Calculated properties

r²SCAN gives Al₂GeO₄ (Ama2, #40) (remark: signs depend on the cell's orientation) a piezoelectric modulus d15 of 0.7 pC/N, a piezoelectric modulus d24 of 18.9 pC/N, a piezoelectric modulus d31 of 0.1 pC/N, a piezoelectric modulus d32 of 8.3 pC/N and a piezoelectric modulus d33 of 2.1 pC/N.